First-principles data

VTaN$_2$ in Pmm2; MACE-MPA-0 (machine-learned potential); unit cell volume (4 atoms): 39.63 Å³
cadmium gallium oxide (CdGa$_2$O$_4$) in R3m; DFT-PBEsol; unit cell volume (hexagonal axes): 1924 Å³; number of formula units Z: 24
barium zinc oxide (BaZnO$_2$) in P3$_1$21; AM05; cell volume V: 199.6 Å³; number of formula units Z: 3; volume per atom: 16.64 Å³
CdCuAgSiS$_4$ in I$\bar{4}$; DFT-r2SCAN; volume of the unit cell: 329.1 Å³; number of atoms in the cell: 16; volume per atom: 20.57 Å³
indium(II) selenide (InSe) in C2/m; r²SCAN+D3(BJ) (remark: doubtful: it relaxed to a cell whose proportions differ from the given one's by over 8%); unit-cell volume (8 atoms): 214.7 Å³
AlCr$_3$Mn$_2$S$_8$ in R$\bar{3}$m; r²SCAN+rVV10; cell volume (hexagonal axes, Z = 3): 764.3 Å³; volume per atom: 18.20 Å³
Pb$_4$Pt$_6$P in P$\bar{6}$m2; DFT-r2SCAN; cell volume (11 atoms): 235.8 Å³
BiAu$_2$TlCl$_6$ in R$\bar{3}$; DFT-r2SCAN; unit cell volume (hexagonal axes): 914.1 Å³; number of formula units Z: 3
Ag$_3$Cu$_3$Sc$_4$ in Amm2; DFT (LDA); conventional cell volume (Z = 2): 329.8 Å³
Sn$_7$S$_2$Se$_2$Te$_3$ in R$\bar{3}$m; MACE-MPA-0 (machine-learned potential); unit cell volume (hexagonal axes): 1216 Å³; number of formula units Z: 3
SrK$_2$P$_4$O$_{12}$ in I$\bar{4}$; DFT-r2SCAN; unit cell volume: 562.8 Å³; number of formula units Z: 2
PbGe$_3$O$_8$ in Cmmm; DFT-PBEsol; conventional cell volume (24 atoms): 252.3 Å³